Computed values

Li2MgH4 [Pbam]
functional: r2SCAN shifted to the HSE06 gap
refractive index along the a axis at 589 nm: 1.83
refractive index n along [010] at λ = 589 nm: 1.88
refractive index nc at 589 nm: 1.87

GdScBr6 [C2]
functional: r2SCAN+rVV10 shifted to the HSE06 gap
refractive index (589 nm, nearly ⊥ ab plane): 1.95
refractive index n at 3° from [100] (λ = 589 nm): 2.00
refractive index n along [010] at λ = 589 nm: 2.00

MoMnCoGa [F-43m]
functional: PBEsol
remark: doubtful
refractive index at 589 nm: 5.718
imaginary refractive index (589 nm): 3.886

In2SiF8 [C2/m]
functional: r2SCAN+rVV10 shifted to the HSE06 gap
refractive index along c* at a wavelength of 589 nm: 1.57
refractive index n along [010] at λ = 589 nm: 1.59
refractive index along the a axis at 589 nm: 1.83

SrNi2V2O8·2H2O [C2/m]
functional: r2SCAN+U shifted to the HSE06 gap
refractive index n along [010] at λ = 589 nm: 1.99
n at 589 nm along the indicatrix axis 32° from the crystallographic c axis: 2.01
refractive index n at 57° from [100] (λ = 589 nm): 2.06

CsLiMnS2 [I-4m2]
functional: r2SCAN shifted to the HSE06 gap
ordinary index no at 589 nm (E ⊥ c): 2.14
refractive index nc at 589 nm: 2.01

TlFe(CO3)2 [R-3]
functional: r2SCAN+U shifted to the HSE06 gap
ordinary index no at 589 nm (E ⊥ c): 2.05
refractive index nc at 589 nm: 1.83

Np(PO4)F [C2/m]
functional: r2SCAN shifted to the HSE06 gap
n (λ = 589 nm, E at 3° to b): 1.74
n at 589 nm along the indicatrix axis 4° from the crystallographic c axis: 1.77
refractive index n for 589 nm light polarised nearly normal to the b–c plane: 1.78

K3MoO3(PO4) [C2/m]
functional: r2SCAN shifted to the HSE06 gap
n at 589 nm along the indicatrix axis 4° from the crystallographic c axis: 1.70
refractive index n along [010] at λ = 589 nm: 1.80
refractive index n for 589 nm light polarised nearly normal to the b–c plane: 1.80

NaSnICl2 [P2_1/m]
functional: r2SCAN+rVV10 shifted to the HSE06 gap
n at 589 nm along the indicatrix axis 43° from the crystallographic c axis: 2.05
refractive index n at 32° from [100] (λ = 589 nm): 2.26
refractive index n along [010] at λ = 589 nm: 2.27

CrTiO3(OH) [Pmc21]
functional: r2SCAN+U shifted to the HSE06 gap
refractive index along the a axis at 589 nm: 2.28
refractive index n along [010] at λ = 589 nm: 2.15
refractive index nc at 589 nm: 2.20

LaYS3 [P2_1/m]
functional: r2SCAN+rVV10 shifted to the HSE06 gap
n at 589 nm along the indicatrix axis 22° from the crystallographic c axis: 2.61
refractive index n along [010] at λ = 589 nm: 2.66
refractive index n at 27° from [100] (λ = 589 nm): 2.70

SrAg2SnS4 [I222]
functional: r2SCAN shifted to the HSE06 gap
refractive index along the a axis at 589 nm: 2.76
refractive index n along [010] at λ = 589 nm: 2.74
refractive index nc at 589 nm: 2.50

FrMnBr3 [P63/mmc]
functional: r2SCAN+U+rVV10 shifted to the HSE06 gap
ordinary index no at 589 nm (E ⊥ c): 1.89
refractive index nc at 589 nm: 1.91

C28H36N2 [P-1]
functional: r2SCAN+rVV10 shifted to the HSE06 gap
n (λ = 589 nm, E at 23° to b): 1.56
refractive index (589 nm, nearly ⊥ ab plane): 1.77
refractive index n at 12° from [100] (λ = 589 nm): 1.79

Tl3HSe2O8 [C2/m]
functional: r2SCAN shifted to the HSE06 gap
refractive index (589 nm, nearly ⊥ ab plane): 1.92
refractive index n along [010] at λ = 589 nm: 1.96
refractive index n at 6° from [100] (λ = 589 nm): 1.99